Calculated properties

formula & space group & theory & remark & energy of mixing from Ba2SrCaSe4 and Ba2SrCaS4 in the P2/m structure [meV/atom] \\
\hline
Ba$_{2}$SrCaSeS$_{3}$ & Pm & r2SCAN-L & doubtful: it includes the strain energy of another functional's geometry & 3.719 \\